Calculated properties

| Crystal | Space group | System | Functional | Result |
|---|---|---|---|---|
| Zr2NiSi | P21/m | - | DFT (r2SCAN) | elastic tensor component C46 -4.5 GPa |
| Ba2LaRuO6 | R-3 | +2% uniaxial strain along [0001] | hybrid DFT (HSE06) | magnetic moment 0.3 μ_B/atom |